| Crystal | Symmetry | Theory | Unit cell volume (Z = 4) [Å³] | Volume per atom [Å³] |
|---|---|---|---|---|
| CsGaP | No. 71 | GGA-PBEsol | 378.8 | 31.57 |